First-principles data

MnSbO₄ (Cmmm) by r²SCAN+U → vibrational free energy (50 K) 74 meV/atom, vibrational free energy (100 K) 73 meV/atom, vibrational free energy (200 K) 66 meV/atom, vibrational free energy (298 K) 53 meV/atom, vibrational free energy (600 K) -23 meV/atom, vibrational free energy (1000 K) -179 meV/atom
LaMnOTe₂ (C2/m) by DFT (r2SCAN) → vibrational free energy (50 K) 28 meV/atom, vibrational free energy (100 K) 23 meV/atom, vibrational free energy (200 K) 0.0 meV/atom, vibrational free energy (298 K) -34 meV/atom, vibrational free energy (600 K) -180 meV/atom, vibrational free energy (1000 K) -433 meV/atom
Ba₃AgSbO₆ (R-3c) by DFT (r2SCAN) → vibrational free energy (50 K) 46 meV/atom, vibrational free energy (100 K) 43 meV/atom, vibrational free energy (200 K) 27 meV/atom, vibrational free energy (298 K) 1 meV/atom, vibrational free energy (600 K) -116 meV/atom, vibrational free energy (1000 K) -328 meV/atom
InAlSe2 (I4/mcm) by r²SCAN+rVV10 → vibrational free energy (50 K) 30 meV/atom, vibrational free energy (100 K) 25 meV/atom, vibrational free energy (200 K) 1 meV/atom, vibrational free energy (298 K) -33 meV/atom, vibrational free energy (600 K) -179 meV/atom, vibrational free energy (1000 K) -432 meV/atom
Bi₄In₂S₉ (P-3c1) by r²SCAN+rVV10 → vibrational free energy (50 K) 28 meV/atom, vibrational free energy (100 K) 22 meV/atom, vibrational free energy (200 K) -1 meV/atom, vibrational free energy (298 K) -35 meV/atom, vibrational free energy (600 K) -182 meV/atom, vibrational free energy (1000 K) -437 meV/atom
NiGaV₃Se₈ (R3m) by DFT (r2SCAN) → vibrational free energy (50 K) 31 meV/atom, vibrational free energy (100 K) 27 meV/atom, vibrational free energy (200 K) 8 meV/atom, vibrational free energy (298 K) -22 meV/atom, vibrational free energy (600 K) -156 meV/atom, vibrational free energy (1000 K) -394 meV/atom
ThCu₂P₂ (P-3m1) by DFT (r2SCAN) → vibrational free energy (50 K) 33 meV/atom, vibrational free energy (100 K) 30 meV/atom, vibrational free energy (200 K) 11 meV/atom, vibrational free energy (298 K) -18 meV/atom, vibrational free energy (600 K) -149 meV/atom, vibrational free energy (1000 K) -382 meV/atom
TlScS2 (P63/mmc) by DFT (r2SCAN) → vibrational free energy (50 K) 30 meV/atom, vibrational free energy (100 K) 25 meV/atom, vibrational free energy (200 K) 2 meV/atom, vibrational free energy (298 K) -31 meV/atom, vibrational free energy (600 K) -175 meV/atom, vibrational free energy (1000 K) -425 meV/atom
Zn₄MnOS₄ (Cm) by DFT (r2SCAN) → vibrational free energy (50 K) 42 meV/atom, vibrational free energy (100 K) 38 meV/atom, vibrational free energy (200 K) 23 meV/atom, vibrational free energy (298 K) -2 meV/atom, vibrational free energy (600 K) -120 meV/atom, vibrational free energy (1000 K) -334 meV/atom
SrGeN₂ (C2/c) by DFT (r2SCAN) → vibrational free energy (50 K) 66 meV/atom, vibrational free energy (100 K) 64 meV/atom, vibrational free energy (200 K) 53 meV/atom, vibrational free energy (298 K) 35 meV/atom, vibrational free energy (600 K) -55 meV/atom, vibrational free energy (1000 K) -231 meV/atom
alpha-CrPO4-type SrCo₂Fe(PO₄)₃ by r²SCAN+U → vibrational free energy (50 K) 86 meV/atom, vibrational free energy (100 K) 85 meV/atom, vibrational free energy (200 K) 78 meV/atom, vibrational free energy (298 K) 64 meV/atom, vibrational free energy (600 K) -11 meV/atom, vibrational free energy (1000 K) -163 meV/atom
Cs₂PtC₂ (P-3m1) by DFT (r2SCAN) → vibrational free energy (50 K) 53 meV/atom, vibrational free energy (100 K) 45 meV/atom, vibrational free energy (200 K) 19 meV/atom, vibrational free energy (298 K) -17 meV/atom, vibrational free energy (600 K) -167 meV/atom, vibrational free energy (1000 K) -420 meV/atom
C14 MoBe₂ (P6₃/mmc) by DFT (r2SCAN) → vibrational free energy (50 K) 77 meV/atom, vibrational free energy (100 K) 77 meV/atom, vibrational free energy (200 K) 72 meV/atom, vibrational free energy (298 K) 60 meV/atom, vibrational free energy (600 K) -9 meV/atom, vibrational free energy (1000 K) -154 meV/atom
Er₃GaS₆ (Cmc2₁) by DFT (r2SCAN) → vibrational free energy (50 K) 36 meV/atom, vibrational free energy (100 K) 33 meV/atom, vibrational free energy (200 K) 16 meV/atom, vibrational free energy (298 K) -12 meV/atom, vibrational free energy (600 K) -137 meV/atom, vibrational free energy (1000 K) -362 meV/atom
GaAlSb2 (R3m) by r²SCAN+rVV10 → vibrational free energy (50 K) 31 meV/atom, vibrational free energy (100 K) 27 meV/atom, vibrational free energy (200 K) 6 meV/atom, vibrational free energy (298 K) -25 meV/atom, vibrational free energy (600 K) -164 meV/atom, vibrational free energy (1000 K) -407 meV/atom
C36 HfZn2 (P63/mmc) by DFT (r2SCAN) → vibrational free energy (50 K) 26 meV/atom, vibrational free energy (100 K) 21 meV/atom, vibrational free energy (200 K) 0.0 meV/atom, vibrational free energy (298 K) -33 meV/atom, vibrational free energy (600 K) -177 meV/atom, vibrational free energy (1000 K) -428 meV/atom
FrK₄H₅ (C2/m) by r²SCAN+rVV10 → vibrational free energy (50 K) 61 meV/atom, vibrational free energy (100 K) 57 meV/atom, vibrational free energy (200 K) 39 meV/atom, vibrational free energy (298 K) 14 meV/atom, vibrational free energy (600 K) -100 meV/atom, vibrational free energy (1000 K) -306 meV/atom
LaAlTeO6 (P-31c) by DFT (r2SCAN) → vibrational free energy (50 K) 75 meV/atom, vibrational free energy (100 K) 73 meV/atom, vibrational free energy (200 K) 65 meV/atom, vibrational free energy (298 K) 51 meV/atom, vibrational free energy (600 K) -28 meV/atom, vibrational free energy (1000 K) -187 meV/atom
LaGaOS2 (Pbcm) by DFT (r2SCAN) → vibrational free energy (50 K) 46 meV/atom, vibrational free energy (100 K) 43 meV/atom, vibrational free energy (200 K) 28 meV/atom, vibrational free energy (298 K) 4 meV/atom, vibrational free energy (600 K) -109 meV/atom, vibrational free energy (1000 K) -317 meV/atom
PdTe2O5 (C2/c) by r²SCAN+rVV10 → vibrational free energy (50 K) 61 meV/atom, vibrational free energy (100 K) 58 meV/atom, vibrational free energy (200 K) 46 meV/atom, vibrational free energy (298 K) 26 meV/atom, vibrational free energy (600 K) -73 meV/atom, vibrational free energy (1000 K) -260 meV/atom
Ba₄ZrAs₄ (P4₂/nmc) by r²SCAN+rVV10 → vibrational free energy (50 K) 19 meV/atom, vibrational free energy (100 K) 12 meV/atom, vibrational free energy (200 K) -18 meV/atom, vibrational free energy (298 K) -59 meV/atom, vibrational free energy (600 K) -229 meV/atom, vibrational free energy (1000 K) -514 meV/atom
La₃Ga₃Al₂SnO₁₄ (P321) by DFT (r2SCAN) → vibrational free energy (50 K) 69 meV/atom, vibrational free energy (100 K) 67 meV/atom, vibrational free energy (200 K) 57 meV/atom, vibrational free energy (298 K) 39 meV/atom, vibrational free energy (600 K) -49 meV/atom, vibrational free energy (1000 K) -221 meV/atom
Y₂Se₂S (Cmcm) by DFT (r2SCAN) → vibrational free energy (50 K) 29 meV/atom, vibrational free energy (100 K) 24 meV/atom, vibrational free energy (200 K) 4 meV/atom, vibrational free energy (298 K) -28 meV/atom, vibrational free energy (600 K) -167 meV/atom, vibrational free energy (1000 K) -412 meV/atom
W₂Co₂₁B₆ (Fm-3m) by DFT (r2SCAN) → vibrational free energy (50 K) 54 meV/atom, vibrational free energy (100 K) 52 meV/atom, vibrational free energy (200 K) 42 meV/atom, vibrational free energy (298 K) 24 meV/atom, vibrational free energy (600 K) -73 meV/atom, vibrational free energy (1000 K) -257 meV/atom
KNiAl₂(PO₄)₃·2H₂O (C2/c) by r²SCAN+U → vibrational free energy (50 K) 128 meV/atom, vibrational free energy (100 K) 127 meV/atom, vibrational free energy (200 K) 120 meV/atom, vibrational free energy (298 K) 108 meV/atom, vibrational free energy (600 K) 42 meV/atom, vibrational free energy (1000 K) -93 meV/atom
Cu₂ZnSiSe₂S₂ (C2) by DFT (r2SCAN) → vibrational free energy (50 K) 37 meV/atom, vibrational free energy (100 K) 34 meV/atom, vibrational free energy (200 K) 16 meV/atom, vibrational free energy (298 K) -12 meV/atom, vibrational free energy (600 K) -138 meV/atom, vibrational free energy (1000 K) -365 meV/atom
Rb₂MnH₅ (P4/mmm) by DFT (r2SCAN) → vibrational free energy (50 K) 106 meV/atom, vibrational free energy (100 K) 103 meV/atom, vibrational free energy (200 K) 90 meV/atom, vibrational free energy (298 K) 71 meV/atom, vibrational free energy (600 K) -14 meV/atom, vibrational free energy (1000 K) -175 meV/atom
barium tetrafluoroborate (C2/m) by DFT (r2SCAN) → vibrational free energy (50 K) 79 meV/atom, vibrational free energy (100 K) 76 meV/atom, vibrational free energy (200 K) 63 meV/atom, vibrational free energy (298 K) 42 meV/atom, vibrational free energy (600 K) -54 meV/atom, vibrational free energy (1000 K) -234 meV/atom
SrAl₂C₂ (P-3m1) by DFT (r2SCAN) → vibrational free energy (50 K) 70 meV/atom, vibrational free energy (100 K) 69 meV/atom, vibrational free energy (200 K) 62 meV/atom, vibrational free energy (298 K) 48 meV/atom, vibrational free energy (600 K) -30 meV/atom, vibrational free energy (1000 K) -189 meV/atom
HgSbP (P3m1) by r²SCAN+rVV10 → vibrational free energy (50 K) 21 meV/atom, vibrational free energy (100 K) 13 meV/atom, vibrational free energy (200 K) -16 meV/atom, vibrational free energy (298 K) -57 meV/atom, vibrational free energy (600 K) -225 meV/atom, vibrational free energy (1000 K) -507 meV/atom
Mn₂FeCr₃O₈ (R-3m) by r²SCAN+U → vibrational free energy (50 K) 71 meV/atom, vibrational free energy (100 K) 70 meV/atom, vibrational free energy (200 K) 64 meV/atom, vibrational free energy (298 K) 50 meV/atom, vibrational free energy (600 K) -26 meV/atom, vibrational free energy (1000 K) -181 meV/atom
LiBH₄·H₂O (P2₁/c) by r²SCAN+rVV10 → vibrational free energy (50 K) 202 meV/atom, vibrational free energy (100 K) 201 meV/atom, vibrational free energy (200 K) 196 meV/atom, vibrational free energy (298 K) 186 meV/atom, vibrational free energy (600 K) 134 meV/atom, vibrational free energy (1000 K) 26 meV/atom